We ran DFT (r2SCAN) on Au1 Ba6 In2 [P21/c, no. 14] and found that its sizes of spin moments (with spin-orbit coupling, In) is 0.25 μB and its net spin moment (with spin-orbit coupling) is 1.18 μB per formula unit. When Pu1 Sn4 Te5 [I4/mmm, no. 139] is calculated with r2SCAN+rVV10, the sizes of spin moments (with spin-orbit coupling, Pu) is 5.18 μB and the net spin moment (with spin-orbit coupling) is 5.57 μB per formula unit. We ran DFT (r2SCAN) on Ni2 Pd1 Pt1 [Pmmm, no. 47] and found that its sizes of spin moments (with spin-orbit coupling, Ni) is 0.94 μB, its sizes of spin moments (with spin-orbit coupling, Pd) is 0.33 μB, its sizes of spin moments (with spin-orbit coupling, Pt) is 0.41 μB and its net spin moment (with spin-orbit coupling) is 2.45 μB per formula unit. When Pt8 Rh2 Sn1 [C2/m, no. 12] is calculated with DFT (r2SCAN), the sizes of spin moments (with spin-orbit coupling, Rh) is 0.60 μB, the sizes of spin moments (with spin-orbit coupling, Pt) is 0.14 μB and the net spin moment (with spin-orbit coupling) is 2.22 μB per formula unit. We ran DFT (r2SCAN) on O5 Pu1 Ti1 [C2/m, no. 12] and found that its sizes of spin moments (with spin-orbit coupling, Pu) is 1.63 μB. When Hg1 Ni2 O6 Te1 [R3, no. 146] is calculated with r2SCAN+U, the sizes of spin moments (with spin-orbit coupling, Ni) is 1.69 μB. We ran r2SCAN+rVV10 on Br4 I2 Rb2 Re1 [I4/m, no. 87] and found that its sizes of spin moments (with spin-orbit coupling, Re) is 1.92 μB. When Cu1 Li2 O8 W2 [P-1, no. 2] is calculated with DFT (r2SCAN), the sizes of spin moments (with spin-orbit coupling, Cu) is 0.69 μB. When Tl3UGe2Te6 [C2/m] is calculated with r2SCAN+rVV10, the sizes of spin moments (with spin-orbit coupling, U) is 1.59 μB. When quadruple perovskite BiMn7O12 [Cm, no. 8] is calculated with r2SCAN+U, the sizes of spin moments (with spin-orbit coupling, Mn) is 3.44 μB and the net spin moment (with spin-orbit coupling) is 27.98 μB per formula unit. When I2 O1 Ru1 [Immm, no. 71] is calculated with r2SCAN+rVV10, the sizes of spin moments (with spin-orbit coupling, Ru) is 0.69 μB. We ran DFT (r2SCAN) on Au1 Cs2 O4 Pd1 [Amm2, no. 38] and found that its sizes of spin moments (with spin-orbit coupling, Pd) is 0.32 μB and its net spin moment (with spin-orbit coupling) is 0.99 μB per formula unit. When AgBi2O4 [P4/ncc] is calculated with DFT (r2SCAN), the sizes of spin moments (with spin-orbit coupling, Ag) is 0.39 μB. We ran r2SCAN+U on Rb3Li2UBr9 [P-3m1] and found that its sizes of spin moments (with spin-orbit coupling, U) is 1.84 μB and its net spin moment (with spin-orbit coupling) is 1.90 μB per formula unit. When Cl6 In1 Np1 Tl1 [P42nm, no. 102] is calculated with r2SCAN+U, the sizes of spin moments (with spin-orbit coupling, Np) is 2.74 μB and the net spin moment (with spin-orbit coupling) is 2.87 μB per formula unit. When F6 Sn1 U1 [P2/c, no. 13] is calculated with r2SCAN+rVV10, the sizes of spin moments (with spin-orbit coupling, U) is 1.56 μB and the net spin moment (with spin-orbit coupling) is 1.88 μB per formula unit. When O10 Pa1 Pu4 [I4/m, no. 87] is calculated with r2SCAN+U, the sizes of spin moments (with spin-orbit coupling, Pu) is 3.69 μB and the net spin moment (with spin-orbit coupling) is 16.39 μB per formula unit. When Sr2U2O7 [Imma] is calculated with r2SCAN+U, the sizes of spin moments (with spin-orbit coupling, U) is 0.82 μB. When MnHf4(PO4)6 [R-3] is calculated with r2SCAN+U, the sizes of spin moments (with spin-orbit coupling, Mn) is 4.41 μB and the net spin moment (with spin-orbit coupling) is 5.00 μB per formula unit. We ran r2SCAN+rVV10 on Na2UTe3 [C2/m] and found that its sizes of spin moments (with spin-orbit coupling, U) is 2.07 μB and its net spin moment (with spin-orbit coupling) is 1.92 μB per formula unit. We ran DFT (r2SCAN) on Ga6 Hf3 V2 [Pmmn, no. 59] and found that its sizes of spin moments (with spin-orbit coupling, V) is 1.55 μB. We ran r2SCAN+rVV10 on Cs1 Pu1 Te3 Tl1 [P21/m, no. 11] and found that its sizes of spin moments (with spin-orbit coupling, Pu) is 4.50 μB, its sizes of spin moments (with spin-orbit coupling, Te) is 0.10 μB and its net spin moment (with spin-orbit coupling) is 4.34 μB per formula unit. When Ag1 Br6 Cu1 I2 [P-1, no. 2] is calculated with r2SCAN+rVV10, the sizes of spin moments (with spin-orbit coupling, Cu) is 0.39 μB. When Ba1 Ir1 K2 O5 [Immm, no. 71] is calculated with DFT (r2SCAN), the sizes of spin moments (with spin-orbit coupling, Ir) is 0.97 μB. We ran DFT (r2SCAN) on HfFeGe [P4/nmm] and found that its sizes of spin moments (with spin-orbit coupling, Fe) is 2.72 μB and its net spin moment (with spin-orbit coupling) is 2.51 μB per formula unit. We ran DFT (r2SCAN) on Co3RuIr3 [P63/m] and found that its sizes of spin moments (with spin-orbit coupling, Co) is 1.94 μB and its sizes of spin moments (with spin-orbit coupling, Ru) is 0.87 μB. We ran DFT (r2SCAN) on Fe1 Ir1 [I41/amd, no. 141] and found that its sizes of spin moments (with spin-orbit coupling, Fe) is 3.04 μB. We ran r2SCAN+U+rVV10 on Bi1 Cu1 Gd1 O4 [I4mm, no. 107] and found that its sizes of spin moments (with spin-orbit coupling, Gd) is 6.85 μB and its sizes of spin moments (with spin-orbit coupling, Cu) is 0.56 μB. When YbBi2O4 [P21/m] is calculated with r2SCAN+rVV10, the sizes of spin moments (with spin-orbit coupling, Yb) is 0.49 μB and the net spin moment (with spin-orbit coupling) is 0.40 μB per formula unit. We ran r2SCAN+rVV10 on Cu1 H1 O5 S1 Tl1 [P21/m, no. 11] and found that its sizes of spin moments (with spin-orbit coupling, Cu) is 0.70 μB. When Li2TlMnCl6 [P-1] is calculated with r2SCAN+U+rVV10, the sizes of spin moments (with spin-orbit coupling, Mn) is 3.81 μB and the net spin moment (with spin-orbit coupling) is 4.00 μB per formula unit. When Pt5 Ru3 [P4/mmm, no. 123] is calculated with DFT (r2SCAN), the sizes of spin moments (with spin-orbit coupling, Ru) is 0.42 μB, the sizes of spin moments (with spin-orbit coupling, Pt) is 0.08 μB and the net spin moment (with spin-orbit coupling) is 0.68 μB per formula unit.